DFT results

NiIrCl₆ (C2) / r²SCAN+rVV10 / barrier height for layer gliding 1.23 meV/Å^2
Nb₃Se₂ (I4/mmm) / optB86b-vdW / barrier height for layer gliding 5.25 meV/Å^2 / sliding energy barrier (higher value if there are two interlayer gaps) 5.25 meV/Å^2
GeSi₂As₃ (C2/m) / optB86b-vdW / barrier height for layer gliding 2.44 meV/Å^2 / sliding energy barrier (higher value if there are two interlayer gaps) 2.44 meV/Å^2
Pd(AsF₆)₂ (P1̄) / r²SCAN+rVV10 / barrier height for layer gliding 6.33 meV/Å^2 / sliding energy barrier (higher value if there are two interlayer gaps) 6.33 meV/Å^2